Ba2ThIrO6 (barium thorium iridium oxide) in #225 was studied in r²SCAN, where its real part of the dielectric function at 633 nm equals 4.7 and its imaginary part of the dielectric constant at a wavelength of 633 nm equals 0.05.